First-principles data

Q: What does DFT-PBEsol give for Ba₂AlTaO₆ (barium aluminum tantalate) (Fm-3m)?
A: The static dielectric constant is 23.

Task: estimate the DFT-PBEsol result for Ca3SnGe2Te6 (P1) (remark: doubtful).
Answer: static dielectric constant 49

Q: What does DFT-r2SCAN give for YBO2Te (Cmc21)?
A: The static dielectric constant is 10.

Task: estimate the DFT-r2SCAN result for RuSbAs (Pmn21).
Answer: static dielectric constant 34